Calculated properties

orthorhombic RuSb (Pnma) / DFT-r2SCAN / isochoric heat capacity (50 K): 15.4 J/(mol K) / isochoric heat capacity (100 K): 33.8 J/(mol K) / isochoric heat capacity (200 K): 44.8 J/(mol K) / isochoric heat capacity (298 K): 47.4 J/(mol K) / isochoric heat capacity (600 K): 49.2 J/(mol K) / isochoric heat capacity (1000 K): 49.6 J/(mol K)
monoclinic MnPdO4 (C2/m) / r2SCAN+U+rVV10 / isochoric heat capacity (50 K): 9.6 J/(mol K) / isochoric heat capacity (100 K): 28.2 J/(mol K) / isochoric heat capacity (200 K): 73.2 J/(mol K) / isochoric heat capacity (298 K): 103.8 J/(mol K) / isochoric heat capacity (600 K): 135.6 J/(mol K) / isochoric heat capacity (1000 K): 144.6 J/(mol K)
SrNb2O6 (C2/m) / DFT-r2SCAN / isochoric heat capacity (50 K): 29.7 J/(mol K) / isochoric heat capacity (100 K): 77.4 J/(mol K) / isochoric heat capacity (200 K): 138.6 J/(mol K) / isochoric heat capacity (298 K): 171.0 J/(mol K) / isochoric heat capacity (600 K): 207.0 J/(mol K) / isochoric heat capacity (1000 K): 217.8 J/(mol K); vs measured: SrNb2O6 (P21/c): heat capacity = 170.2 J/(mol K) (298.15 K)
monoclinic Sr4BiO7 (P2_1) / DFT-r2SCAN / isochoric heat capacity (50 K): 61 J/(mol K) / isochoric heat capacity (100 K): 140 J/(mol K) / isochoric heat capacity (200 K): 223 J/(mol K) / isochoric heat capacity (298 K): 258 J/(mol K) / isochoric heat capacity (600 K): 287 J/(mol K) / isochoric heat capacity (1000 K): 295 J/(mol K)
YWN3 (C2/c) / DFT-r2SCAN / isochoric heat capacity (50 K): 17.5 J/(mol K) / isochoric heat capacity (100 K): 42.0 J/(mol K) / isochoric heat capacity (200 K): 74.0 J/(mol K) / isochoric heat capacity (298 K): 91.5 J/(mol K) / isochoric heat capacity (600 K): 113.0 J/(mol K) / isochoric heat capacity (1000 K): 120.0 J/(mol K)
monoclinic NiSnSbO6 (C2/c) / r2SCAN+U / isochoric heat capacity (50 K): 24.3 J/(mol K) / isochoric heat capacity (100 K): 65.7 J/(mol K) / isochoric heat capacity (200 K): 132.3 J/(mol K) / isochoric heat capacity (298 K): 169.2 J/(mol K) / isochoric heat capacity (600 K): 207.9 J/(mol K) / isochoric heat capacity (1000 K): 217.8 J/(mol K)
cubic BeO (beryllium oxide) (F-43m) / DFT-r2SCAN / isochoric heat capacity (50 K): 0.2 J/(mol K) / isochoric heat capacity (100 K): 2.6 J/(mol K) / isochoric heat capacity (200 K): 13.6 J/(mol K) / isochoric heat capacity (298 K): 24.8 J/(mol K) / isochoric heat capacity (600 K): 40.8 J/(mol K) / isochoric heat capacity (1000 K): 46.4 J/(mol K); vs measured: BeO (P63mc): heat capacity = 25.4 J/(mol K) (298.15 K)
trigonal CaIr2P2 (P3_221) / DFT-r2SCAN / isochoric heat capacity (50 K): 28.0 J/(mol K) / isochoric heat capacity (100 K): 63.0 J/(mol K) / isochoric heat capacity (200 K): 96.5 J/(mol K) / isochoric heat capacity (298 K): 109.5 J/(mol K) / isochoric heat capacity (600 K): 120.5 J/(mol K) / isochoric heat capacity (1000 K): 123.0 J/(mol K)
cubic DyPdBi (F-43m) / DFT-r2SCAN / isochoric heat capacity (50 K): 37.5 J/(mol K) / isochoric heat capacity (100 K): 61.5 J/(mol K) / isochoric heat capacity (200 K): 71.1 J/(mol K) / isochoric heat capacity (298 K): 73.2 J/(mol K) / isochoric heat capacity (600 K): 74.4 J/(mol K) / isochoric heat capacity (1000 K): 74.7 J/(mol K)
YMnSi (P4/nmm) / DFT-r2SCAN / isochoric heat capacity (50 K): 14.4 J/(mol K) / isochoric heat capacity (100 K): 40.8 J/(mol K) / isochoric heat capacity (200 K): 62.4 J/(mol K) / isochoric heat capacity (298 K): 68.7 J/(mol K) / isochoric heat capacity (600 K): 73.2 J/(mol K) / isochoric heat capacity (1000 K): 74.1 J/(mol K)
monoclinic SrRh2(SeO3)4 (P2/m) / DFT-r2SCAN / isochoric heat capacity (50 K): 65 J/(mol K) / isochoric heat capacity (100 K): 160 J/(mol K) / isochoric heat capacity (200 K): 285 J/(mol K) / isochoric heat capacity (298 K): 355 J/(mol K) / isochoric heat capacity (600 K): 435 J/(mol K) / isochoric heat capacity (1000 K): 460 J/(mol K)
I-Cu2MoS4 (I-42m) / r2SCAN+rVV10 / isochoric heat capacity (50 K): 39.9 J/(mol K) / isochoric heat capacity (100 K): 86.1 J/(mol K) / isochoric heat capacity (200 K): 135.8 J/(mol K) / isochoric heat capacity (298 K): 154.0 J/(mol K) / isochoric heat capacity (600 K): 168.7 J/(mol K) / isochoric heat capacity (1000 K): 172.2 J/(mol K)
monoclinic V3MoS8 (Cm) / r2SCAN+rVV10 / isochoric heat capacity (50 K): 30 J/(mol K) / isochoric heat capacity (100 K): 106 J/(mol K) / isochoric heat capacity (200 K): 214 J/(mol K) / isochoric heat capacity (298 K): 254 J/(mol K) / isochoric heat capacity (600 K): 287 J/(mol K) / isochoric heat capacity (1000 K): 295 J/(mol K)
orthorhombic Ta2S (Pbcm) / DFT-r2SCAN / isochoric heat capacity (50 K): 19.5 J/(mol K) / isochoric heat capacity (100 K): 42.9 J/(mol K) / isochoric heat capacity (200 K): 62.4 J/(mol K) / isochoric heat capacity (298 K): 68.7 J/(mol K) / isochoric heat capacity (600 K): 73.2 J/(mol K) / isochoric heat capacity (1000 K): 74.1 J/(mol K)
orthorhombic LiP5 (Pna2_1) / DFT-r2SCAN / isochoric heat capacity (50 K): 23.4 J/(mol K) / isochoric heat capacity (100 K): 58.2 J/(mol K) / isochoric heat capacity (200 K): 105.0 J/(mol K) / isochoric heat capacity (298 K): 125.4 J/(mol K) / isochoric heat capacity (600 K): 142.8 J/(mol K) / isochoric heat capacity (1000 K): 147.0 J/(mol K)
orthorhombic Ag2GeS3 (Imm2) / DFT-r2SCAN / isochoric heat capacity (50 K): 55.2 J/(mol K) / isochoric heat capacity (100 K): 91.8 J/(mol K) / isochoric heat capacity (200 K): 126.6 J/(mol K) / isochoric heat capacity (298 K): 138.0 J/(mol K) / isochoric heat capacity (600 K): 146.4 J/(mol K) / isochoric heat capacity (1000 K): 148.8 J/(mol K)